Crystal & Space group & Functional & Result \\
\hline
W$_{3}$GaC$_{2}$ & P6$_{3}$/mmc & PET-OMAD-S (machine-learned potential) & volume of the unit cell 145.8 Å³; number of formula units Z 2 \\
Ta$_{4}$GeAlC$_{2}$ & P$\bar{6}$m2 & SevenNet-l3i5 (machine-learned potential) & cell volume 116.0 Å³; number of formula units Z 1 \\
Mo$_{5}$CoPd$_{3}$Pt & Pmm2 & r2SCAN & unit cell volume (Z = 1) 146.9 Å³; volume per atom 14.69 Å³ \\
AlGeSe & P$\bar{3}$m1 & r2SCAN+rVV10 & unit-cell volume (6 atoms) 145.0 Å³ \\
zinc-blende titanium monocarbide & - & PET-OMAD-S (machine-learned potential) & unit-cell volume 102.9 Å³; number of atoms in the cell 8 \\
YSc$_{2}$N$_{3}$ & Immm & PBEsol & conventional cell volume 147.1 Å³; number of formula units Z 2; volume per atom 12.25 Å³ \\
Pb$_{3}$HfTi$_{2}$O$_{9}$ & Cmmm & revPBE & volume of the conventional unit cell 402.9 Å³; number of atoms in the cell 30 \\
Ag$_{2}$InGaGeO$_{6}$ & C2 & MACE-MPA-0+D3(BJ) (machine-learned potential) & volume of the unit cell 308.5 Å³; number of formula units Z 2 \\
ZrAgZn$_{2}$ & Fm$\bar{3}$m & r2SCAN+SOC & volume of the unit cell (Z = 4) 265.2 Å³ \\
Al2SSe2 & I41md & HSE06 & volume of the unit cell (Z = 4) 547.8 Å³; volume per atom 27.39 Å³ \\
Tl$_{2}$CuCdF$_{6}$ & I4/mmm & r2SCAN & cell volume (Z = 2) 310.6 Å³; volume per atom 15.53 Å³ \\
zinc-blende mercuric telluride & - & Stillinger-Weber (force field) & volume of the conventional unit cell (Z = 4) 269.6 Å³; volume per atom 33.70 Å³ \\
AgBi$_{2}$Se$_{3}$Cl & P2$_{1}$/m & r2SCAN+rVV10 & unit cell volume 356.0 Å³; number of formula units Z 2; volume per atom 25.43 Å³ \\
PbBi$_{2}$TeS$_{3}$ & R$\bar{3}$m & r2SCAN+rVV10 & conventional cell volume (hexagonal axes) 1181 Å³; number of atoms in the cell 42 \\
Na2Ag2ZnTe3 & P63mc & r2SCAN & volume of the unit cell 422.9 Å³; number of atoms in the cell 16 \\
LiRu$_{2}$P & Cmcm & r2SCAN & volume of the unit cell 205.5 Å³; number of formula units Z 4; volume per atom 12.84 Å³ \\